Calculated properties

r²SCAN+U predicts that MnSO4 (Pmn21) has a formation energy of -1.84 eV/atom. Experimentally, MnSO4 (Cmcm) has a formation enthalpy of -254.6 kcal/mol (298 K, evaluated from literature data).

PBE gives In2ScN3 (P-3m1) a formation energy of -0.42 eV/atom.

PBE0 gives Li2ThF6 (P321) a formation energy of -3.73 eV/atom.

r²SCAN gives Cl6 K2 Mo1 (No. 139) a formation energy of -1.69 eV/atom. Experimentally, Cl6 K2 Mo1 (Fm-3m) has a formation enthalpy of -1475 kJ/mol (single crystal, 298 K).